First-principles data

compound; space group; method; result
Y4RhCl5; C2/m; r2SCAN+rVV10; "zz component of the Rh electric-field-gradient tensor in its principal axis system 10.7 ×10²¹ V/m²; asymmetry parameter of the electric field gradient at Rh 0.40"
AgGa2Se4; I-4, no. 82; r2SCAN+rVV10; "zz component of the Ag electric-field-gradient tensor in its principal axis system 2.05 ×10²¹ V/m²; asymmetry parameter of the electric field gradient at Ag 0.00; zz component of the Se electric-field-gradient tensor in its principal axis system -12.6 ×10²¹ V/m²; asymmetry parameter of the electric field gradient at Se 0.99"
BaYAgS3; P21/m; r2SCAN+rVV10; "zz component of the Ag electric-field-gradient tensor in its principal axis system 3.21 ×10²¹ V/m²; asymmetry parameter of the electric field gradient at Ag 0.00; zz component of the Ba electric-field-gradient tensor in its principal axis system 2.86 ×10²¹ V/m²; asymmetry parameter of the electric field gradient at Ba 0.99; Ba quadrupolar coupling constant CQ (absolute value) 16.3 MHz; highest zero-field quadrupole resonance frequency of the Ba nuclei 9.41 MHz"
La2Pt4AgP3; P-4m2, no. 115; r²SCAN; "zz component of the La electric-field-gradient tensor in its principal axis system 2.64 ×10²¹ V/m²; asymmetry parameter of the electric field gradient at La 0.09; La quadrupolar coupling constant CQ (absolute value) 13.2 MHz; highest zero-field quadrupole resonance frequency of the La nuclei 2.82 MHz; zz component of the Ag electric-field-gradient tensor in its principal axis system 4.38 ×10²¹ V/m²; asymmetry parameter of the electric field gradient at Ag 0.00"
TlPuSe4; P4/nbm, no. 125; r2SCAN+rVV10; "zz component of the Tl electric-field-gradient tensor in its principal axis system -4.70 ×10²¹ V/m²; asymmetry parameter of the electric field gradient at Tl 0.03; zz component of the Se electric-field-gradient tensor in its principal axis system 50.6 ×10²¹ V/m²; asymmetry parameter of the electric field gradient at Se 0.09"
HfCu6Zn6; Immm; r²SCAN; "zz component of the Hf electric-field-gradient tensor in its principal axis system 5.69 ×10²¹ V/m²; asymmetry parameter of the electric field gradient at Hf 0.59; Hf quadrupolar coupling constant CQ (absolute value) 463 MHz; highest zero-field quadrupole resonance frequency of the Hf nuclei 95.6 MHz"
Ag3Sn; Pmm2; r²SCAN; "zz component of the Sn electric-field-gradient tensor in its principal axis system -5.85 ×10²¹ V/m²; asymmetry parameter of the electric field gradient at Sn 0.99"
La2Zn2Al3; C2/m, no. 12; r²SCAN; "zz component of the La electric-field-gradient tensor in its principal axis system 5.30 ×10²¹ V/m²; asymmetry parameter of the electric field gradient at La 0.30; La quadrupolar coupling constant CQ (absolute value) 26.4 MHz; highest zero-field quadrupole resonance frequency of the La nuclei 5.61 MHz; zz component of the Zn electric-field-gradient tensor in its principal axis system -2.83 ×10²¹ V/m²; asymmetry parameter of the electric field gradient at Zn 0.91"
Y3RhIr2Zn2In; Amm2; r²SCAN; "zz component of the Rh electric-field-gradient tensor in its principal axis system -2.50 ×10²¹ V/m²; zz component of the Zn electric-field-gradient tensor in its principal axis system -1.77 ×10²¹ V/m²; asymmetry parameter of the electric field gradient at Zn 0.31; Zn quadrupolar coupling constant CQ (absolute value) 5.23 MHz; highest zero-field quadrupole resonance frequency of the Zn nuclei 1.54 MHz"
SrYIO6; P-31c, no. 163; r²SCAN; "zz component of the I electric-field-gradient tensor in its principal axis system 0.91 ×10²¹ V/m²; asymmetry parameter of the electric field gradient at I 0.00; I quadrupolar coupling constant CQ (absolute value) 15.2 MHz; highest zero-field quadrupole resonance frequency of the I nuclei 4.56 MHz; zz component of the O electric-field-gradient tensor in its principal axis system 14.0 ×10²¹ V/m²; asymmetry parameter of the electric field gradient at O 0.09"
Rh2ZrSi; Cmcm, no. 63; r²SCAN; "zz component of the Rh electric-field-gradient tensor in its principal axis system 6.91 ×10²¹ V/m²; asymmetry parameter of the electric field gradient at Rh 0.39; zz component of the Zr electric-field-gradient tensor in its principal axis system 3.80 ×10²¹ V/m²; asymmetry parameter of the electric field gradient at Zr 0.80; Zr quadrupolar coupling constant CQ (absolute value) 16.2 MHz; highest zero-field quadrupole resonance frequency of the Zr nuclei 4.42 MHz"
LaRh4Sn; F-43m, no. 216; r²SCAN; "zz component of the La electric-field-gradient tensor in its principal axis system 0.00 ×10²¹ V/m²; zz component of the Rh electric-field-gradient tensor in its principal axis system -1.81 ×10²¹ V/m²; asymmetry parameter of the electric field gradient at Rh 0.00; zz component of the Sn electric-field-gradient tensor in its principal axis system 0.00 ×10²¹ V/m²"
SmCrGe3; P63/mmc; r²SCAN; "zz component of the Cr electric-field-gradient tensor in its principal axis system -1.71 ×10²¹ V/m²; asymmetry parameter of the electric field gradient at Cr 0.00; Cr quadrupolar coupling constant CQ (absolute value) 6.22 MHz; highest zero-field quadrupole resonance frequency of the Cr nuclei 3.11 MHz; zz component of the Ge electric-field-gradient tensor in its principal axis system -1.77 ×10²¹ V/m²; asymmetry parameter of the electric field gradient at Ge 0.13"
Na2SnS3·7H2O; P-1, no. 2; r2SCAN+rVV10; "zz component of the Sn electric-field-gradient tensor in its principal axis system -13.4 ×10²¹ V/m²; asymmetry parameter of the electric field gradient at Sn 0.82"
CdIn2Te3Se; P1, no. 1; r2SCAN+rVV10; "zz component of the Cd electric-field-gradient tensor in its principal axis system 0.90 ×10²¹ V/m²; asymmetry parameter of the electric field gradient at Cd 0.88; zz component of the Se electric-field-gradient tensor in its principal axis system -16.1 ×10²¹ V/m²; asymmetry parameter of the electric field gradient at Se 0.59"
Zr3MoRh2; P-3m1; r²SCAN; "zz component of the Mo electric-field-gradient tensor in its principal axis system 0.27 ×10²¹ V/m²; asymmetry parameter of the electric field gradient at Mo 0.00; Mo quadrupolar coupling constant CQ (absolute value) 0.144 MHz; highest zero-field quadrupole resonance frequency of the Mo nuclei 0.043 MHz"
La4CoAg; C2/c, no. 15; r²SCAN; "zz component of the Co electric-field-gradient tensor in its principal axis system -7.01 ×10²¹ V/m²; asymmetry parameter of the electric field gradient at Co 0.99; Co quadrupolar coupling constant CQ (absolute value) 71.2 MHz; highest zero-field quadrupole resonance frequency of the Co nuclei 13.6 MHz; zz component of the Ag electric-field-gradient tensor in its principal axis system -2.90 ×10²¹ V/m²; asymmetry parameter of the electric field gradient at Ag 0.79"
CaPt2Ga5; Immm, no. 71; r²SCAN; "zz component of the Ca electric-field-gradient tensor in its principal axis system 3.73 ×10²¹ V/m²; asymmetry parameter of the electric field gradient at Ca 0.31; Ca quadrupolar coupling constant CQ (absolute value) 3.68 MHz; highest zero-field quadrupole resonance frequency of the Ca nuclei 0.782 MHz"
C30H26N8NiO4S6; P-1, no. 2; r2SCAN+rVV10; "zz component of the Ni electric-field-gradient tensor in its principal axis system -17.1 ×10²¹ V/m²; asymmetry parameter of the electric field gradient at Ni 0.23; Ni quadrupolar coupling constant CQ (absolute value) 67.1 MHz; highest zero-field quadrupole resonance frequency of the Ni nuclei 33.9 MHz"
Ca2IrAgN; P4/mmm, no. 123; r²SCAN; "zz component of the N electric-field-gradient tensor in its principal axis system -3.53 ×10²¹ V/m²; asymmetry parameter of the electric field gradient at N 0.00; N quadrupolar coupling constant CQ (absolute value) 1.74 MHz; highest zero-field quadrupole resonance frequency of the N nuclei 1.31 MHz"
RbNaOs2O8; C2/m, no. 12; r²SCAN; "zz component of the Rb electric-field-gradient tensor in its principal axis system -6.32 ×10²¹ V/m²; asymmetry parameter of the electric field gradient at Rb 0.04; Rb quadrupolar coupling constant CQ (absolute value) 20.4 MHz; highest zero-field quadrupole resonance frequency of the Rb nuclei 10.2 MHz; zz component of the Na electric-field-gradient tensor in its principal axis system -0.24 ×10²¹ V/m²; asymmetry parameter of the electric field gradient at Na 0.57"
EuCuTeO6; P-31c, no. 163; r²SCAN; "zz component of the Cu electric-field-gradient tensor in its principal axis system 0.066 ×10²¹ V/m²; asymmetry parameter of the electric field gradient at Cu 0.06; Cu quadrupolar coupling constant CQ (absolute value) 0.352 MHz; highest zero-field quadrupole resonance frequency of the Cu nuclei 0.176 MHz; zz component of the Te electric-field-gradient tensor in its principal axis system 2.16 ×10²¹ V/m²; asymmetry parameter of the electric field gradient at Te 0.17"
Er2RuIn; P4/mmm, no. 123; r²SCAN; "zz component of the Ru electric-field-gradient tensor in its principal axis system 5.47 ×10²¹ V/m²; asymmetry parameter of the electric field gradient at Ru 0.00; Ru quadrupolar coupling constant CQ (absolute value) 60.8 MHz; highest zero-field quadrupole resonance frequency of the Ru nuclei 18.3 MHz; zz component of the In electric-field-gradient tensor in its principal axis system -2.55 ×10²¹ V/m²; asymmetry parameter of the electric field gradient at In 0.00"
Rb2LiNp3O12; R-3m, no. 166; r²SCAN; "zz component of the Rb electric-field-gradient tensor in its principal axis system 0.80 ×10²¹ V/m²; asymmetry parameter of the electric field gradient at Rb 0.00; Rb quadrupolar coupling constant CQ (absolute value) 2.58 MHz; highest zero-field quadrupole resonance frequency of the Rb nuclei 1.29 MHz; zz component of the Li electric-field-gradient tensor in its principal axis system 0.034 ×10²¹ V/m²; asymmetry parameter of the electric field gradient at Li 0.00"